DFT results

ZrAsSe in Immm / MS-PBEl / unit cell volume 246.9 Å³ / number of atoms in the cell 12
Cs4Cu2PSb in Amm2 / PBEsol / unit cell volume 556.2 Å³ / number of formula units Z 2
Ag2As2S3Te3 in Cm / PBEsol / unit cell volume (20 atoms) 493.1 Å³
calcium hexafluorotitanate (CaTiF6) in R-3m / r2SCAN / cell volume (hexagonal axes, Z = 3) 288.4 Å³
TbFe8Al4 in I4/mmm / r2SCAN / volume of the conventional unit cell 363.2 Å³ / number of atoms in the cell 26 / volume per atom 13.97 Å³
RhIr2PtAl4 in P4/mmm / r2SCAN / unit cell volume (Z = 1) 108.9 Å³
MoNbAl2 in P4/mmm / r2SCAN / unit cell volume 63.65 Å³ / number of formula units Z 1
HfMn2 in P63/mmc / PBEsol / unit cell volume (Z = 4) 161.9 Å³
Ag2PdO3 in C2/m / r2SCAN / unit cell volume (24 atoms) 313.2 Å³
Pu7SeBr12 in R-3 / r2SCAN+U / volume of the unit cell (hexagonal axes, 60 atoms) 2120 Å³ / volume per atom 35.34 Å³
Si9O4N6 in P2_1 / r2SCAN / volume of the conventional unit cell 508.4 Å³ / number of atoms in the cell 38
Cs2ScCrF6 in Fm-3m / r2SCAN+U / cell volume (40 atoms) 703.6 Å³
Li2TaNbO6 in C2 / SevenNet-0 (machine-learned potential) / unit cell volume 249.4 Å³ / number of atoms in the cell 20 / volume per atom 12.47 Å³
SnGe3 in Cm / SevenNet-l3i5 (machine-learned potential) / volume of the conventional unit cell 640.0 Å³ / number of formula units Z 6
zinc metavanadate (ZnV2O6) in C222_1 / r2SCAN+U / cell volume (36 atoms) 868.3 Å³
Ta5WNb6 in Immm / SevenNet-l3i5 (machine-learned potential) / unit cell volume (Z = 2) 436.2 Å³
BaUP2S8 in P4_2/mbc / r2SCAN+rVV10 / unit cell volume 1219 Å³ / number of formula units Z 4 / volume per atom 25.39 Å³
Y3RhTe4 in Cc / r2SCAN+rVV10 / unit cell volume 844.5 Å³ / number of atoms in the cell 32
perovskite SrTaNO2 in I4/mcm / PET-OMat-S (machine-learned potential) / unit cell volume 265.2 Å³ / number of atoms in the cell 20
CsNaSb in C2/m / r2SCAN+rVV10 / unit-cell volume (12 atoms) 492.1 Å³ / volume per atom 41.01 Å³
Mn7S2Te5 in R3m / PBEsol / unit cell volume (hexagonal axes) 1125 Å³ / number of formula units Z 3
Pt10NiPd in Cm / CHGNet 0.3.0 (machine-learned potential) / conventional cell volume 368.2 Å³ / number of atoms in the cell 24 / volume per atom 15.34 Å³
Pb7Si in P-43m / PBEsol / cell volume V (8 atoms) 303.7 Å³ / volume per atom 37.96 Å³
Zn4Se3S in P-43m / Stillinger-Weber (force field) / unit-cell volume (8 atoms) 176.7 Å³
Ag7PdF4 in P3m1 / r2SCAN / volume of the conventional unit cell 175.6 Å³ / number of formula units Z 1
Zr3S3Se2Te in P3m1 / LDA / conventional cell volume (9 atoms) 207.6 Å³
Ca3Fe3SbSi2O14 in P321 / HSE06 / unit cell volume (Z = 1) 291.2 Å³
HgTe in I-4m2 / CHGNet 0.3.0 (machine-learned potential) / conventional cell volume (Z = 2) 147.4 Å³
Sn5S2SeTe2 in I4mm / PBE / unit cell volume 594.6 Å³ / number of formula units Z 2
LaRuGeSi2 in I4mm / r2SCAN / unit-cell volume 187.1 Å³ / number of atoms in the cell 10
quadruple perovskite CaCu3Mn4O12 / r2SCAN+U / unit cell volume 374.0 Å³ / number of atoms in the cell 40 / volume per atom 9.350 Å³
Bi2MnSnS6 in P2_1/c / r2SCAN+rVV10 / unit cell volume (Z = 4) 918.4 Å³ / volume per atom 22.96 Å³